Formula & Space group & Method & Formation energy [eV per atom] \\
\hline
CuNi$_4$Ta & #216 & DFT-r2SCAN & -0.2 \\